Task: estimate the r2SCAN meta-GGA result for the CsBeBr3(010) surface [Cmc2_1] (21.4 Å thick) (remark: doubtful: the cells may differ in a second way, such as a distortion that only some of them made, so their differences needn't come from the stated change).
Answer: calculated band gap 5.29 eV

Q: What does r2SCAN+rVV10 give for RbEuCl3 [R3c]?
A: The spontaneous magnetization is 0.49 T.

Q: What does r2SCAN+rVV10 give for RuTeSe [P2_13]?
A: The average surface energy γ_avg of the Wulff particle is 1.32 J/m², the equilibrium morphology flatness is 1, the elongation of the Wulff polyhedron is 1, the particle sphericity from the Wulff construction is 0.92 and the formation energy of a 5-nanometer particle is -0.257 eV per atom.

Q: What does r2SCAN+rVV10 give for La2MgZnTe5 [Cmc21]?
A: The electron effective mass m_e* along the a direction is 0.50 mₑ, the electron effective mass along c is 1.9 mₑ and the electron effective mass m_e* along the b direction is 2.0 mₑ.

Q: What does r2SCAN meta-GGA give for chlorine diffusing interstitially in GeO2 [P4_2/mnm] (rutile, +1 charge state)?
A: The migration barrier along [0 0 1] is 0.83 eV and the activation barrier for 3D migration (upper bound) is 1.27 eV.

Q: What does r2SCAN meta-GGA give for Mg4Pd2Au3 [C2/m]?
A: The g(E_F) is 0.25 per eV per atom.

Q: What does r2SCAN meta-GGA give for Ni6PtCu5 [Immm]?
A: The net magnetization is 0.27 Bohr magnetons per atom.

Q: What does r2SCAN meta-GGA give for neutral v_N in CaPdBN [P4/nmm] (in the nitrogen-rich limit)?
A: The ΔE_f is 3.88 eV.